Calculated properties

According to r²SCAN+U, FeMgNpO6 (space group P-31c, No. 163) has a principal component of the electric field gradient at the oxygen site of 5.09 ×10²¹ V/m², an EFG asymmetry parameter η at the O site of 0.63, an O NQCC (absolute value) of 3.15 MHz and a highest O NQR frequency of 0.886 MHz.
At the r2SCAN level, GaIr2Sc (space group P4/mmm, No. 123) shows a principal component of the electric field gradient at the scandium site of 1.77 ×10²¹ V/m², an EFG asymmetry parameter η at the Sc site of 0.00, a Sc NQCC (absolute value) of 9.42 MHz, a highest Sc NQR frequency of 2.02 MHz, a principal component of the electric field gradient at the gallium site of -3.08 ×10²¹ V/m² and an EFG asymmetry parameter η at the Ga site of 0.00.
At the r²SCAN+rVV10 level, Br8HgNa3Tl3 (space group R-3m, No. 166) shows a principal component of the electric field gradient at the sodium site of 0.158 ×10²¹ V/m², an EFG asymmetry parameter η at the Na site of 0.19, a Na NQCC (absolute value) of 0.398 MHz, a highest Na NQR frequency of 0.200 MHz and a principal component of the electric field gradient at the thallium site of -6.59 ×10²¹ V/m².
At the r²SCAN+rVV10 level, C15H26O3S (space group P1, No. 1) shows a principal component of the electric field gradient at the sulfur site of -18.3 ×10²¹ V/m², an EFG asymmetry parameter η at the S site of 0.55, a S NQCC (absolute value) of 30.7 MHz and a highest S NQR frequency of 16.1 MHz.
According to r2SCAN, Sr2MgPt4Sn3 (space group P-4m2) has a principal component of the electric field gradient at the strontium site of 1.26 ×10²¹ V/m², an EFG asymmetry parameter η at the Sr site of 0.64, a Sr NQCC (absolute value) of 9.31 MHz, a highest Sr NQR frequency of 1.50 MHz, a principal component of the electric field gradient at the magnesium site of 0.96 ×10²¹ V/m² and an EFG asymmetry parameter η at the Mg site of 0.00.
At the r²SCAN+rVV10 level, KFe4HC13O13 (space group Cc, No. 9) shows a principal component of the electric field gradient at the potassium site of -1.63 ×10²¹ V/m², an EFG asymmetry parameter η at the K site of 0.57, a K NQCC (absolute value) of 2.38 MHz, a highest K NQR frequency of 1.25 MHz, a principal component of the electric field gradient at the hydrogen site of -0.72 ×10²¹ V/m² and an EFG asymmetry parameter η at the H site of 0.68.
At the r²SCAN+rVV10 level, Cl4Hf (space group P2/c, No. 13) shows a principal component of the electric field gradient at the hafnium site of -9.47 ×10²¹ V/m², an EFG asymmetry parameter η at the Hf site of 0.36, a Hf NQCC (absolute value) of 771 MHz and a highest Hf NQR frequency of 163 MHz.
According to r2SCAN, CaCu2Si4Y (space group Amm2, No. 38) has a principal component of the electric field gradient at the calcium site of 1.03 ×10²¹ V/m², an EFG asymmetry parameter η at the Ca site of 0.92, a Ca NQCC (absolute value) of 1.01 MHz, a highest Ca NQR frequency of 0.198 MHz, a principal component of the electric field gradient at the yttrium site of -3.15 ×10²¹ V/m² and an EFG asymmetry parameter η at the Y site of 0.95.
At the r2SCAN level, AgBaMg2Si (space group I4mm, No. 107) shows a principal component of the electric field gradient at the barium site of 9.02 ×10²¹ V/m², an EFG asymmetry parameter η at the Ba site of 0.00, a Ba NQCC (absolute value) of 51.5 MHz, a highest Ba NQR frequency of 25.7 MHz, a principal component of the electric field gradient at the magnesium site of 0.91 ×10²¹ V/m² and an EFG asymmetry parameter η at the Mg site of 0.74.
According to r²SCAN+rVV10, La3BiNSe (space group P21/m) has a principal component of the electric field gradient at the bismuth site of 24.9 ×10²¹ V/m², an EFG asymmetry parameter η at the Bi site of 0.13, a Bi NQCC (absolute value) of 254 MHz, a highest Bi NQR frequency of 42.3 MHz, a principal component of the electric field gradient at the nitrogen site of -1.17 ×10²¹ V/m² and an EFG asymmetry parameter η at the N site of 0.10.
At the r2SCAN level, CoNi2W (space group Cmcm, No. 63) shows a principal component of the electric field gradient at the tungsten site of -8.02 ×10²¹ V/m², an EFG asymmetry parameter η at the W site of 0.22, a principal component of the electric field gradient at the cobalt site of 2.32 ×10²¹ V/m², an EFG asymmetry parameter η at the Co site of 0.72, a Co NQCC (absolute value) of 23.6 MHz and a highest Co NQR frequency of 4.77 MHz.
At the r2SCAN level, Cu3S4Si (space group I-42m, No. 121) shows a principal component of the electric field gradient at the silicon site of 0.00 ×10²¹ V/m², a principal component of the electric field gradient at the sulfur site of 9.27 ×10²¹ V/m², an EFG asymmetry parameter η at the S site of 0.02, a S NQCC (absolute value) of 15.6 MHz and a highest S NQR frequency of 7.78 MHz.
According to r²SCAN+rVV10, CaGa2Br8 (space group C2/m) has a principal component of the electric field gradient at the calcium site of -0.97 ×10²¹ V/m², an EFG asymmetry parameter η at the Ca site of 0.41, a Ca NQCC (absolute value) of 0.960 MHz, a highest Ca NQR frequency of 0.202 MHz, a principal component of the electric field gradient at the gallium site of -3.77 ×10²¹ V/m² and an EFG asymmetry parameter η at the Ga site of 0.31.
According to r²SCAN+rVV10, K2USnTe4 (space group P2/m) has a principal component of the electric field gradient at the tin site of 2.43 ×10²¹ V/m² and an EFG asymmetry parameter η at the Sn site of 0.48.
At the r2SCAN level, AlGa2Zn8 (space group C2/m, No. 12) shows a principal component of the electric field gradient at the gallium site of -10.6 ×10²¹ V/m², an EFG asymmetry parameter η at the Ga site of 0.31, a Ga NQCC (absolute value) of 43.6 MHz, a highest Ga NQR frequency of 22.2 MHz, a principal component of the electric field gradient at the aluminum site of -2.07 ×10²¹ V/m² and an EFG asymmetry parameter η at the Al site of 0.53.
At the r2SCAN level, Hf2CrB6 (space group P6/mmm) shows a principal component of the electric field gradient at the hafnium site of 9.37 ×10²¹ V/m², an EFG asymmetry parameter η at the Hf site of 0.00, a Hf NQCC (absolute value) of 763 MHz, a highest Hf NQR frequency of 164 MHz, a principal component of the electric field gradient at the chromium site of 2.57 ×10²¹ V/m² and an EFG asymmetry parameter η at the Cr site of 0.00.
According to r²SCAN+U, ClCsO24Se8V4 (space group I4, No. 79) has a principal component of the electric field gradient at the cesium site of -8.51 ×10²¹ V/m², an EFG asymmetry parameter η at the Cs site of 0.00, a Cs NQCC (absolute value) of 0.706 MHz, a highest Cs NQR frequency of 0.151 MHz, a principal component of the electric field gradient at the vanadium site of 2.56 ×10²¹ V/m² and an EFG asymmetry parameter η at the V site of 0.46.
At the r2SCAN level, PdRh2Sn2 (space group P4/mbm, No. 127) shows a principal component of the electric field gradient at the rhodium site of -1.62 ×10²¹ V/m², an EFG asymmetry parameter η at the Rh site of 0.39, a principal component of the electric field gradient at the palladium site of -4.86 ×10²¹ V/m², an EFG asymmetry parameter η at the Pd site of 0.00, a Pd NQCC (absolute value) of 77.6 MHz and a highest Pd NQR frequency of 23.3 MHz.
At the r²SCAN+rVV10 level, P3SSr6 (space group P21/c, No. 14) shows a principal component of the electric field gradient at the sulfur site of -2.18 ×10²¹ V/m², an EFG asymmetry parameter η at the S site of 0.97, a S NQCC (absolute value) of 3.66 MHz and a highest S NQR frequency of 2.10 MHz.
According to r2SCAN, Fe4VZr5 (space group P4/mmm, No. 123) has a principal component of the electric field gradient at the vanadium site of 3.22 ×10²¹ V/m², an EFG asymmetry parameter η at the V site of 0.00, a V NQCC (absolute value) of 4.05 MHz and a highest V NQR frequency of 0.867 MHz.
At the r2SCAN level, CoGe3Pr (space group I4mm, No. 107) shows a principal component of the electric field gradient at the cobalt site of -2.68 ×10²¹ V/m², an EFG asymmetry parameter η at the Co site of 0.00, a Co NQCC (absolute value) of 27.2 MHz and a highest Co NQR frequency of 5.82 MHz.
According to r²SCAN+rVV10, AsBr4Ca8P3 (space group R-3m, No. 166) has a principal component of the electric field gradient at the arsenic site of 3.70 ×10²¹ V/m², an EFG asymmetry parameter η at the As site of 0.00, an As NQCC (absolute value) of 27.8 MHz, a highest As NQR frequency of 13.9 MHz, a principal component of the electric field gradient at the phosphorus site of 1.59 ×10²¹ V/m² and an EFG asymmetry parameter η at the P site of 0.21.
At the r2SCAN level, Ba2Ga4Pt3Rh (space group P-4m2, No. 115) shows a principal component of the electric field gradient at the barium site of -0.86 ×10²¹ V/m², an EFG asymmetry parameter η at the Ba site of 0.36, a Ba NQCC (absolute value) of 4.92 MHz, a highest Ba NQR frequency of 2.51 MHz and an EFG asymmetry parameter η at the Rh site of 0.00.
At the r2SCAN level, Ir3PtSn4Sr2 (space group P-4m2, No. 115) shows a principal component of the electric field gradient at the strontium site of 2.46 ×10²¹ V/m², an EFG asymmetry parameter η at the Sr site of 0.27, a Sr NQCC (absolute value) of 18.2 MHz and a highest Sr NQR frequency of 3.01 MHz.